First-principles data

With r2SCAN, we obtain for TlSb₄F₁₃ [No. 82] an average Bader charge of Tl of 0.94 e, an average Bader charge of Sb of 2.24 e and an average Bader charge of F of -0.76 e. With r2SCAN, we obtain for LiAu₇ [No. 139] a mean density of states in a window of roughly ±0.2 eV centred on EF of 0.257 states/eV per atom.